Simulation summary

We ran r2SCAN+U on orthorhombic Bi3CoO6 (space group Cmc21) and found that its sizes of spin moments (with spin-orbit coupling, Co) is 2.74 μB.
When AgHgPS4 (space group Pc) is calculated with r2SCAN meta-GGA, the lattice constant a is 6.319 Å, the lattice constant b is 6.487 Å, the lattice constant c is 9.835 Å, the density is 4.968 g/cm³, the mean distance to the nearest neighbour is 2.202 Å and the β of the conventional cell is 129.2 °.
When rhombohedral Lu2RuNi3 (space group R-3m) (-2.4% biaxial strain in the (10-10) plane) is calculated with DFT (PBEsol), the lowest optical phonon at the zone centre (negative if imaginary) is 107.1 cm⁻¹.
We ran r2SCAN + SOC on holes in MgSc2HfS6 (space group R3) and found that its Seebeck coefficient at 300 K (doping 1e+18 per cm³) is 476 μV/K, its Seebeck coefficient at 300 K (doping 1e+19 per cm³) is 287 μV/K, its Seebeck coefficient at 300 K (doping 1e+20 per cm³) is 139 μV/K and its Seebeck coefficient at 300 K (doping 1e+21 per cm³) is 60 μV/K.
We ran r2SCAN+rVV10 on orthorhombic TaF5 (space group Pnma) and found that its elastic constant (C11) is 29.2 GPa, its elastic constant (C12) is 17.7 GPa, its elastic constant (C13) is 2.3 GPa, its elastic constant (C22) is 44.0 GPa, its elastic constant (C23) is 3.7 GPa and its elastic constant (C33) is 29.5 GPa.
When RaThBi2 (space group R-3m) is calculated with r2SCAN+rVV10, the states at Fermi level with spin-orbit coupling is 0.04 per eV per atom.
When tetragonal Cr2CoAl3 (space group P4/mmm) is calculated with DFT (PBEsol) (remark: not the ground state), the elastic constant C13 is 131.4 GPa, the elastic constant C33 is 206.7 GPa, the elastic constant C44 is 132.1 GPa, the largest spin moment on one atom is 2.273 μB, the Poisson's ratio (Hill average) is 0.258 and the longitudinal speed of sound in a polycrystal is 6.819 km/s.
When tetragonal Rh2MnSi (space group P4/mmm) is calculated with r2SCAN meta-GGA, the energy of formation is -0.7 eV per atom.
We ran HSE06 hybrid DFT on orthorhombic Ta3Pt5 (space group Cmmm) (remark: doubtful: it includes the strain energy of another functional's geometry) and found that its energy of formation is -0.7 eV per atom.
We ran r2SCAN+U on beta-V2O(PO4) (space group I41/amd) and found that its energy of formation is -2.5 eV per atom.
When Ni2AgSn6 (space group C2/m) is calculated with vdW-DF-cx, the density of states within about 0.2 eV of the Fermi level is 0.453 states/eV per atom.
We ran r2SCAN+rVV10 on trigonal Pt2SbTe3 (space group P-3m1) and found that its reflectance (450 nm) is 62 %, its reflectance (550 nm) is 62 %, its reflectance (633 nm) is 58 % and its reflectance (650 nm) is 58 %.
We ran r2SCAN+D3(BJ) on the (100) facet of tetragonal Ta4AlGe (space group I422) (6.2 Å film) and found that its density of states within about 0.2 eV of the Fermi level is 1.049 states/eV per atom.
When orthorhombic Hf4Ir3Rh3 (space group Cmmm) (1 + 1 superlattice) is calculated with r2SCAN meta-GGA, the energy of formation is -0.9 eV per atom.
We ran DFT (PBEsol) on Rb2CuAuC4 (space group Pmmm) (at 1.5 GPa) and found that its lowest optical phonon at the zone centre (negative if imaginary) is 27.21 cm⁻¹.
When a CoAl/AlAs (110) Schottky contact is calculated with r2SCAN meta-GGA, the interface energy is 1.55 J/m².